Simulation summary

Ag2Ga2Se3S [C2]
functional: r2SCAN meta-GGA
occupied Se 4p band centre relative to the VBM: -2.80 eV
3p-projected electron count per S site in the occupied bands: 4.7
occupied S 3p band centre relative to the VBM: -3.33 eV

Eu2SeBr2 [P-3m1]
functional: r²SCAN+rVV10
occupied Br 4p band centre relative to the VBM: -4.67 eV

In2VBr4 [Pbam]
functional: r²SCAN+U+rVV10
occupied Br 4p band centre relative to the VBM: -3.49 eV

RbAgScBr5 [C2/c]
functional: r²SCAN+rVV10
occupied Br 4p band centre relative to the VBM: -2.07 eV

Ag2CuPuCl8 [P-1]
functional: r²SCAN+U+rVV10
occupied Pu 5f band centre relative to the VBM: -1.64 eV
3p-projected electron count per Cl site in the occupied bands: 5.4
occupied Cl 3p band centre relative to the VBM: -2.74 eV

RbAgPuCl6 [P-31c]
functional: r²SCAN+U
occupied Pu 5f band centre relative to the VBM: -2.38 eV
3p-projected electron count per Cl site in the occupied bands: 5.4
occupied Cl 3p band centre relative to the VBM: -2.36 eV

Rb3PaGe2Se6 [C2/m]
functional: r²SCAN+rVV10
occupied Ge 4s band centre relative to the VBM: -6.25 eV
4p-projected electron count per Ge site in the occupied bands: 1.8
4p-projected electron count per Se site in the occupied bands: 4.6
occupied Se 4p band centre relative to the VBM: -2.01 eV